Ti3Ni4Ga (space group P4/mmm, #123) by r2SCAN → energy above the ground-state hull 85 meV per atom, E_coh per atom 4.84 eV atom⁻¹, total DOS at the Fermi energy 0.97 per eV per atom, unrenormalized Sommerfeld coefficient γ0 18.32 mJ/(mol K²), volumetric mass density 7.17 g/cm^3
PtAg2Zn6 (space group C2/c, #15) by r2SCAN → energy above the ground-state hull 68 meV per atom, E_coh per atom 2.41 eV atom⁻¹, total DOS at the Fermi energy 0.24 per eV per atom, unrenormalized Sommerfeld coefficient γ0 4.95 mJ/(mol K²), volumetric mass density 9.96 g/cm^3, ΔEf with SOC -0.153 eV atom⁻¹
V3AuN (space group Pm-3m, #221) by r2SCAN → energy above the ground-state hull 0.0 meV per atom, E_coh per atom 5.17 eV atom⁻¹, total DOS at the Fermi energy 0.72 per eV per atom, unrenormalized Sommerfeld coefficient γ0 8.55 mJ/(mol K²), volumetric mass density 9.48 g/cm^3, ΔEf with SOC -0.750 eV atom⁻¹
BaCuAs (space group P63/mmc) by r²SCAN+rVV10 → energy above the ground-state hull 0.0 meV per atom, E_coh per atom 4.05 eV atom⁻¹, total DOS at the Fermi energy 0.07 per eV per atom, unrenormalized Sommerfeld coefficient γ0 0.48 mJ/(mol K²), volumetric mass density 6.18 g/cm^3
BaAg3In2 (space group P6/mmm, #191) by r2SCAN → energy above the ground-state hull 80 meV per atom, E_coh per atom 2.82 eV atom⁻¹, total DOS at the Fermi energy 0.57 per eV per atom, unrenormalized Sommerfeld coefficient γ0 8.10 mJ/(mol K²), volumetric mass density 7.71 g/cm^3
LaOs2Si2 (space group I4/mmm, #139) by r2SCAN → energy above the ground-state hull 0.0 meV per atom, E_coh per atom 6.66 eV atom⁻¹, total DOS at the Fermi energy 0.42 per eV per atom, unrenormalized Sommerfeld coefficient γ0 4.95 mJ/(mol K²), volumetric mass density 10.64 g/cm^3, ΔEf with SOC -0.742 eV atom⁻¹
Ti3MoPd (space group Cmcm) by r2SCAN → energy above the ground-state hull 25 meV per atom, E_coh per atom 5.08 eV atom⁻¹, total DOS at the Fermi energy 0.70 per eV per atom, unrenormalized Sommerfeld coefficient γ0 8.30 mJ/(mol K²), volumetric mass density 7.34 g/cm^3
HfTi3Bi2As2 (space group P3m1) by r2SCAN → energy above the ground-state hull 36 meV per atom, E_coh per atom 4.53 eV atom⁻¹, total DOS at the Fermi energy 0.36 per eV per atom, unrenormalized Sommerfeld coefficient γ0 6.80 mJ/(mol K²), volumetric mass density 8.99 g/cm^3, ΔEf with SOC -0.681 eV atom⁻¹
Er4I5 (space group C2/m, #12) by r²SCAN+rVV10 → energy above the ground-state hull 62 meV per atom, total DOS at the Fermi energy 0.29 per eV per atom, unrenormalized Sommerfeld coefficient γ0 6.12 mJ/(mol K²), volumetric mass density 7.28 g/cm^3, net non-4f magnetic moment 0.00 μB per formula unit, ΔEf with SOC -1.110 eV atom⁻¹
CaRu6As4 (space group P-6m2) by r2SCAN → energy above the ground-state hull 53 meV per atom, E_coh per atom 5.07 eV atom⁻¹, total DOS at the Fermi energy 0.45 per eV per atom, unrenormalized Sommerfeld coefficient γ0 11.8 mJ/(mol K²), volumetric mass density 9.31 g/cm^3
La6RhAg2C (space group P2_1/c, #14) by r2SCAN → energy above the ground-state hull 50 meV per atom, E_coh per atom 4.55 eV atom⁻¹, total DOS at the Fermi energy 0.98 per eV per atom, unrenormalized Sommerfeld coefficient γ0 23.2 mJ/(mol K²), volumetric mass density 6.61 g/cm^3
Mg4Sb2N (space group I4/mmm, #139) by r2SCAN → energy above the ground-state hull 80 meV per atom, E_coh per atom 2.97 eV atom⁻¹, total DOS at the Fermi energy 0.41 per eV per atom, unrenormalized Sommerfeld coefficient γ0 6.72 mJ/(mol K²), volumetric mass density 4.35 g/cm^3, ΔEf with SOC -0.587 eV atom⁻¹
V3Ru2Rh (space group P4/mmm, #123) by r2SCAN → energy above the ground-state hull 64 meV per atom, E_coh per atom 5.64 eV atom⁻¹, total DOS at the Fermi energy 1.08 per eV per atom, unrenormalized Sommerfeld coefficient γ0 15.18 mJ/(mol K²), volumetric mass density 9.31 g/cm^3
Ba2Au6GeSb (space group C2/m, #12) by r2SCAN → energy above the ground-state hull 122 meV per atom, E_coh per atom 3.60 eV atom⁻¹, total DOS at the Fermi energy 0.35 per eV per atom, unrenormalized Sommerfeld coefficient γ0 8.1 mJ/(mol K²), volumetric mass density 10.64 g/cm^3, ΔEf with SOC -0.493 eV atom⁻¹
ZnNi4O6 (space group Cmcm, #63) by r²SCAN+U → energy above the ground-state hull 92 meV per atom, total DOS at the Fermi energy 0.23 per eV per atom, unrenormalized Sommerfeld coefficient γ0 5.8 mJ/(mol K²), volumetric mass density 6.45 g/cm^3
Hf3Zr3MnTe2 (space group P-62m) by r2SCAN → energy above the ground-state hull 5 meV per atom, E_coh per atom 5.39 eV atom⁻¹, total DOS at the Fermi energy 0.52 per eV per atom, unrenormalized Sommerfeld coefficient γ0 10.98 mJ/(mol K²), volumetric mass density 9.75 g/cm^3, ΔEf with SOC -0.509 eV atom⁻¹